First-principles data

Within r²SCAN, MoWSi2Ge2 [Cmmm] is found to have a mean distance from W to its 10 nearest neighbours of 2.658 Å.